Within r2SCAN+rVV10, Pb2MgO2Cl2 (C2/m) is found to have a unit-cell volume of 280.8 Å³ and a number of formula units Z of 2.
Within PET-OMat-S (machine-learned potential), rhombohedral CuAu2In4 intermetallic (R-3m) is found to have a cell volume V (hexagonal axes, 21 atoms) of 480.5 Å³.
Within DFT (LDA), LiHTe (Ama2) is found to have a conventional cell volume of 251.4 Å³, a number of atoms in the cell of 12 and a volume per atom of 20.95 Å³.
Within MACE-MPA-0 (machine-learned potential), Pd2AuIn4 (C2/m) is found to have a conventional cell volume (Z = 2) of 315.3 Å³.
Within DFT-PBEsol, hexagonal Au2SbTe (P-6m2) is found to have a unit cell volume (4 atoms) of 94.52 Å³.
hexagonal zirconium platinum antimonide Zr6PtSb2 (P-62m) was studied in DFT-r2SCAN, where its conventional cell volume (Z = 1) equals 198.1 Å³.
trigonal Zr3Ta2C2N2 (P-3m1) was studied in DFT-r2SCAN, where its unit cell volume (9 atoms) equals 116.0 Å³.
CdHg2In3Sb3S3 (Cm) was studied in DFT-HSE06, where its volume of the unit cell equals 754.1 Å³ and its number of atoms in the cell equals 24.
triclinic rubidium manganese fluoride RbMnF4 (P-1) was studied in r2SCAN+U+rVV10, where its volume of the conventional unit cell equals 86.70 Å³ and its number of atoms in the cell equals 6.
Within DFT-PBEsol, tetragonal Mo4IrRhCu2 intermetallic (P4/mmm) is found to have a volume of the unit cell (8 atoms) of 111.3 Å³ and a volume per atom of 13.91 Å³.
Within DFT-r2SCAN, monoclinic BaGaSbO5 (C2/c) is found to have a unit cell volume of 456.3 Å³ and a number of formula units Z of 4.
tetragonal CrGeSbO6 (P4_2nm) was studied in r2SCAN+U+rVV10, where its cell volume (18 atoms) equals 183.8 Å³.